Formula; Space group; Theory; Onset of direct absorption at 1 per μm [eV]; Computed onset above band gap [eV]; Onset of direct absorption at 10 per μm [eV]; Direct absorption at 589 nm [per μm]; Efficiency of an ideal solar cell 0.5 μm thick by direct absorption [%]
C₃H₆ClN₃; P2₁/c; r2SCAN+rVV10 shifted to the HSE06 gap; 5.88; 0.10; 5.91; 0.00; 0.0
NbVO₄; P2/c; r2SCAN+U shifted to the HSE06 gap; 2.95; 0.11; 3.20; 0.00; 5.1
SrCa₂CrF₈; Pmmm; r2SCAN+U shifted to the HSE06 gap; 6.70; 2.71; 9.22; 0.00; 0.0
LaBO₃ (lanthanum orthoborate); P1̄; r2SCAN shifted to the HSE06 gap; 6.97; 0.14; 7.17; 0.00; 0.0
CdSb₂H₄F₁₆; P1̄; r2SCAN+rVV10 shifted to the HSE06 gap; 7.38; 0.39; 7.87; 0.00; 0.0
C₈H₁₈N₄O₃; C2/c; r2SCAN+rVV10 shifted to the HSE06 gap; 6.57; 0.30; 7.15; 0.00; 0.0
PbSbO₂Br; Cmcm; r2SCAN shifted to the HSE06 gap; 2.99; 0.16; 4.28; 0.00; 4.6
Ac₂InSbO₇; Imma; r2SCAN shifted to the HSE06 gap; 3.92; 0.51; 4.94; 0.00; 0.2
C26H42Cl4N4O; P1; r2SCAN+rVV10 shifted to the HSE06 gap; 4.06; 0.01; 4.35; 0.00; 0.0
SrNiTeO₆; P312; r2SCAN+U shifted to the HSE06 gap; 3.33; 0.12; 3.47; 0.00; 2.1
YBiO₃; Pnma; r2SCAN shifted to the HSE06 gap; 4.36; 0.42; 4.53; 0.00; 0.0
Ba2PbTeO6; C2/m; r2SCAN shifted to the HSE06 gap; 3.96; 1.01; 4.04; 0.00; 0.0